[DFT (r2SCAN)] EuS₂U (R3̄m): unit cell volume (hexagonal axes, 12 atoms) = 280.9 Å³
[DFT (PBEsol)] matlockite-type BrFSr (P4/nmm): cell volume V = 127.6 Å³, number of atoms in the cell = 6